AgCuTl2Se4 (space group I-42m) | PET-OMat-S (machine-learned potential) | unit-cell volume (Z = 2): 453.5 Å³
CaYZn4 (space group Immm) | r²SCAN+SOC | unit-cell volume: 246.5 Å³ | number of atoms in the cell: 12 | volume per atom: 20.54 Å³
Co2CrAsO6 (space group R3) | r²SCAN+U | unit-cell volume (hexagonal axes): 291.0 Å³ | number of atoms in the cell: 30 | volume per atom: 9.700 Å³
Co3Sc2Si3O12 (space group Ia-3d) | r²SCAN+U | unit-cell volume (Z = 8): 1661 Å³ | volume per atom: 10.38 Å³
Zn2O(CN2) (space group C2/c) | r²SCAN+rVV10 | unit-cell volume (Z = 4): 289.7 Å³ | volume per atom: 12.07 Å³
Li3MnCu2 (space group Pmmn) | DFT (r2SCAN) | unit-cell volume (Z = 2): 176.4 Å³
ordered In1.5Ga0.5O3 (space group R-3) | hybrid DFT (HSE06) | unit-cell volume (hexagonal axes): 729.0 Å³ | number of atoms in the cell: 60
MgZnInSn (space group P3m1) | r²SCAN+SOC | unit-cell volume: 96.18 Å³ | number of formula units Z: 1
Ba2PdGe2 (space group C2/m) | DFT (r2SCAN) | unit-cell volume (Z = 4): 581.2 Å³
RhPtAl2 (space group Cmmm) | SevenNet-0 (machine-learned potential) (remark: doubtful: it relaxed to a cell whose proportions differ from the given one's by over 8%) | unit-cell volume (8 atoms): 112.6 Å³
Sr2ZnInSn2 (space group P63/mmc) | DFT (r2SCAN) | unit-cell volume (Z = 2): 372.2 Å³ | volume per atom: 31.02 Å³
AuIn8 (space group I4/mmm) | DFT-PBEsol | unit-cell volume: 433.6 Å³ | number of formula units Z: 2
Au4PbSiP2Sb2 (space group Amm2) | DFT-PBEsol | unit-cell volume (Z = 2): 457.2 Å³ | volume per atom: 22.86 Å³
Ac3Bi2Te (space group Immm) | DFT-PBEsol | unit-cell volume (12 atoms): 458.6 Å³
Hg2SO4 (space group C2/c) | r²SCAN+rVV10 | unit-cell volume (28 atoms): 484.1 Å³
K4BN2Cl (space group Pm) | DFT (r2SCAN) | unit-cell volume: 1886 Å³ | number of atoms in the cell: 80